1. In4Sn3 [R-3m]: r2SCAN meta-GGA mean net atomic charge of In from Bader analysis 0.13 e, mean net atomic charge of Sn from Bader analysis -0.18 e
2. Sr5Te4Se [I4/mmm]: r²SCAN+rVV10 mean net atomic charge of Sr from Bader analysis 1.49 e, mean net atomic charge of Te from Bader analysis -1.48 e, mean net atomic charge of Se from Bader analysis -1.53 e
3. CoPO4 [Pca2_1]: r²SCAN+U mean net atomic charge of Co from Bader analysis 1.79 e, mean net atomic charge of P from Bader analysis 3.89 e, mean net atomic charge of O from Bader analysis -1.42 e
4. AuCo2Sc4 [R-3m]: r2SCAN meta-GGA mean net atomic charge of Sc from Bader analysis 1.41 e, mean net atomic charge of Co from Bader analysis -1.85 e, mean net atomic charge of Au from Bader analysis -1.94 e
5. Ba2Mg3Ag [R-3m]: r2SCAN meta-GGA mean net atomic charge of Ba from Bader analysis 0.96 e, mean net atomic charge of Mg from Bader analysis -0.13 e, mean net atomic charge of Ag from Bader analysis -1.55 e
6. CoCeH6 [R-3m]: r2SCAN meta-GGA mean net atomic charge of Ce from Bader analysis 1.97 e, mean net atomic charge of Co from Bader analysis 0.35 e, mean net atomic charge of H from Bader analysis -0.39 e
7. SnInLi2 [Pmmn]: r2SCAN meta-GGA mean net atomic charge of Li from Bader analysis 0.86 e, mean net atomic charge of In from Bader analysis -0.56 e, mean net atomic charge of Sn from Bader analysis -1.17 e
8. VIrSrO6 [C2]: r2SCAN meta-GGA mean net atomic charge of Sr from Bader analysis 1.71 e, mean net atomic charge of Ir from Bader analysis 2.06 e, mean net atomic charge of V from Bader analysis 2.31 e, mean net atomic charge of O from Bader analysis -1.01 e
9. CsCl-type AlIr: r2SCAN meta-GGA mean net atomic charge of Ir from Bader analysis -2.29 e, mean net atomic charge of Al from Bader analysis 2.29 e
10. GaMn3Nb2 [C2]: r2SCAN meta-GGA mean net atomic charge of Nb from Bader analysis 0.62 e, mean net atomic charge of Mn from Bader analysis -0.20 e, mean net atomic charge of Ga from Bader analysis -0.63 e
11. Mo2FeS4 [C2/c]: r2SCAN meta-GGA mean net atomic charge of Fe from Bader analysis 1.09 e, mean net atomic charge of Mo from Bader analysis 1.23 e, mean net atomic charge of S from Bader analysis -0.89 e
12. C3H3CsN2O3S [P2_1/c]: r²SCAN+rVV10 mean net atomic charge of Cs from Bader analysis 0.92 e, mean net atomic charge of C from Bader analysis 0.26 e, mean net atomic charge of O from Bader analysis -1.43 e, mean net atomic charge of N from Bader analysis -0.81 e, mean net atomic charge of H from Bader analysis 0.26 e, mean net atomic charge of S from Bader analysis 3.45 e
13. Ga2Cu4Li3 [P-3m1]: r2SCAN meta-GGA mean net atomic charge of Li from Bader analysis 0.84 e, mean net atomic charge of Cu from Bader analysis -0.50 e, mean net atomic charge of Ga from Bader analysis -0.26 e
14. RbW3Cl9 [P-3]: r²SCAN+U mean net atomic charge of Rb from Bader analysis 0.90 e, mean net atomic charge of W from Bader analysis 1.48 e, mean net atomic charge of Cl from Bader analysis -0.59 e
15. Ba4FeRuO8 [Cmmm]: r²SCAN+U mean net atomic charge of Ba from Bader analysis 1.55 e, mean net atomic charge of Fe from Bader analysis 1.88 e, mean net atomic charge of Ru from Bader analysis 2.04 e, mean net atomic charge of O from Bader analysis -1.27 e
16. Rb3Ge2I7 [I4/mmm]: r²SCAN+rVV10 mean net atomic charge of Rb from Bader analysis 0.86 e, mean net atomic charge of Ge from Bader analysis 0.74 e, mean net atomic charge of I from Bader analysis -0.58 e